crystal	space group	functional	wavenumber of the lowest-lying optical phonon at the Brillouin zone centre (negative if imaginary) [cm^-1]
triclinic ordered LaAl$_{0.75}$Ga$_{0.25}$O$_3$	P$\bar{1}$, No. 2	r2SCAN meta-GGA	32.98
orthorhombic ordered Mg$_{0.5}$Hg$_{0.5}$S	Pmn2$_1$, No. 31	HSE06 hybrid DFT	19.35